Crystal & Symmetry & Method & Band centre from the valence band top (filled shells, Cl 3p) [eV] \\
\hline
RbNp2Cl11 & Ibam & r2SCAN+U & -1.54 \\